First-principles data

formula; symmetry; method; result; measured
LiTl3Np2Te6; C2/m; r²SCAN+rVV10; "hole mass (normal to the ab plane) 0.58 m_e; hole mass (along a) 1.6 m_e; hole mass (along b) 1.6 m_e"; -
F8SiSr2; C2/m, monoclinic; r2SCAN meta-GGA; hole mass (along c) 1.3 m_e; -
CaMnO8P2; P-3, trigonal; r²SCAN+U; "hole mass (in the ab plane) 2.5 m_e; hole mass (along c) 5.3 m_e"; -
CrO6SnSr2; P4/mmm, tetragonal; r²SCAN+U; hole mass (in the ab plane) 2.3 m_e; -
tin(IV) fluoride; I41/amd, tetragonal; r2SCAN meta-GGA; "hole mass (in the ab plane) 17 m_e; hole mass (along c) 2.2 m_e"; -
Cl6MnTiTl; Cc, monoclinic; r²SCAN+U+rVV10; "hole mass (along b) 5.1 m_e; hole mass (at 10° from a) 13 m_e"; -
PbInBrF2; P21/m; r²SCAN+rVV10; "hole mass (along a) 1.4 m_e; hole mass (along b) 2.2 m_e; hole mass (normal to the ab plane) 47 m_e"; -
lead telluride; P63/mmc, hexagonal; r²SCAN+rVV10; "hole mass (in the ab plane) 0.33 m_e; hole mass (along c) 0.19 m_e"; PbTe (Fm-3m): hole mass 0.2 m_e (overall value)
CuF6Se; P-1, triclinic; r2SCAN meta-GGA; "hole mass (at 9° from the normal to the ac plane) 0.68 m_e; hole mass (at 12° from [101]) 2.1 m_e; hole mass (at 5° from [10−1]) 3.7 m_e"; -
I2K4O; I4/mmm, tetragonal; r²SCAN+rVV10; hole mass (in the ab plane) 1.4 m_e; -
PbZrF6; Cmme; r2SCAN meta-GGA; "hole mass (along b) 0.72 m_e; hole mass (along c) 0.76 m_e; hole mass (along a) 5.4 m_e"; -
C26H24CoN10O4S4; P-1, triclinic; r²SCAN+rVV10; "hole mass (at 7° from [1−10]) 4.9 m_e; hole mass (at 5° from [110]) 30 m_e"; -
TiP4O12; C2/c; r2SCAN meta-GGA; "hole mass (along b) 6.8 m_e; hole mass (along [101]) 12 m_e; hole mass (at 10° from [10−1]) 26 m_e"; -
BiS3Sc; P21/m, monoclinic; r²SCAN+rVV10; "hole mass (at 5° from the normal to the ab plane) 0.41 m_e; hole mass (along b) 1.0 m_e; hole mass (at 5° from a) 1.1 m_e"; -
O6Te2Ti; P21/c, monoclinic; r2SCAN meta-GGA; "hole mass (at 21° from c) 2.2 m_e; hole mass (along b) 2.4 m_e; hole mass (at 21° from the normal to the bc plane) 3.7 m_e"; -
CaBi2ZrO6; R3; r2SCAN meta-GGA; "hole mass (in the ab plane) 9.5 m_e; hole mass (along c) 11 m_e"; -